Within PBEsol+DMFT at 300 K with a fixed double counting, paramagnetic, CoNi2Zn (space group Fm-3m) (double counting: fixed, kelvin: 300) is found to have an Eg (DMFT, paramagnetic) of 0.0 eV, a largest persistent on-site moment along one axis in the paramagnetic DMFT solution of 1.70 Bohr magnetons and a highest DMFT-calculated instantaneous local moment along the quantization axis of 1.88 Bohr magnetons.

Within r2SCAN with HSE06 band edges, S replacing O (SO) in Au₂(Se₂O₅)(SeO₃)₂ (space group C2/c, No. 15) (site 8f at 0.1 0.01 0.5, in equilibrium with the phases into which the crystal would decompose) is found to have a defect formation energy ΔHD,q (q = +2, EF = EV) of 2.47 eV and a defect formation energy ΔHD,q (q = 0, EF = EV) of 4.98 eV.

Y2Fe2B2C (space group C2/m) was studied in r2SCAN, where its volume per atom equals 13.3 Å³/atom.

Mg4GeSiO8 (space group P3m1) was studied in rigid-ion Morse (force field), where its min. optical phonon freq. at Γ (imag. as negative) equals 86.53 cm^-1.

Within r2SCAN+rVV10, Y₂Ag₃GeTe₆ (space group C2/m, No. 12) is found to have a density of states at the Fermi energy of 0.34 per eV per atom.

A (110)-oriented film of CaPdBi (about 7 Å thick, with Y for the outermost Ca) was studied in PBEsol (remark: doubtful), where its average DOS within approximately ±0.2 eV of the Fermi level equals 0.754 states/eV per atom.

Within r2SCAN, Ca₂CuAu₇ (space group P4̄m2, No. 115) is found to have a color coordinate L* of 77, a color coordinate a* of 2, a b* value of 7 and a chroma C* of 8.

Positive charge carriers (holes) in pyrite platinum pernitride was studied in HSE06 + SOC, where its Seebeck coefficient S at T = 900 K and doping concentration 1e+18 cm⁻³ equals 713 μV K⁻¹, its Seebeck coefficient S at T = 900 K and doping concentration 1e+19 cm⁻³ equals 515 μV K⁻¹, its Seebeck coefficient S at T = 900 K and doping concentration 1e+20 cm⁻³ equals 321 μV K⁻¹ and its Seebeck coefficient S at T = 900 K and doping concentration 1e+21 cm⁻³ equals 149 μV K⁻¹.

Within RPBE, a CsMo₆Te₇(213̄1) slab (space group R3̄, No. 148) is found to have a workfunction of 4.31 eV.

LaTaVGe₂ (space group I4̄m2, No. 119) was studied in r2SCAN, where its ħω_p equals 1.75 eV, its Fermi velocity vF (rms) equals 2.11 ×10⁵ m/s, its ρ0 × λ equals 40.0 ×10⁻¹⁶ Ω m², its lowest Drude plasma frequency equals 1.33 eV, its maximum plasma frequency equals 1.92 eV and its ρ0λ along the best axis equals 35.8 ×10⁻¹⁶ Ω m².

Within r2SCAN, Mn₃OF₅ (space group C2/m, No. 12) is found to have a bulk modulus B0 of 100 GPa.

The Se vacancy (VSe) in ordered SiSe₁.₅S₀.₅ (space group Cm, No. 8) (site 2a at 0.12 0 0.35) was studied in r2SCAN+rVV10 with HSE06 band edges, where its (1-/0) level relative to the valence band maximum equals 2.72 eV and its (1-/0) level's depth below the conduction band minimum equals 0.17 eV.

Within r2SCAN, LaFe5Ga7 (space group Imm2) is found to have a density of states at the Fermi energy of 0.47 per eV per atom.

CaO₃ (space group Aea2, No. 41) was studied in GW (G₀W₀@r2SCAN), where its computed VBM–CBM gap equals 6.03 eV.

CaCu5-type ThIr₅(0001) on hexagonal WSe₂(0001) was studied in r2SCAN+rVV10, where its d_min (film–substrate) equals 2.45 Å and its interface dipole equals 0.921 eV.

ordered Rb₀.₅Li₀.₅F (space group C2/c, No. 15) was studied in r2SCAN, where its √⟨u_a²⟩ of Rb at 298 K equals 0.139 Å, its √⟨u_b²⟩ of Rb at 298 K equals 0.139 Å, its u_rms,∥c(Rb, 298 K) equals 0.131 Å, its √⟨u_a²⟩ of Li at 298 K equals 0.123 Å, its √⟨u_b²⟩ of Li at 298 K equals 0.132 Å and its u_rms,∥c(Li, 298 K) equals 0.118 Å.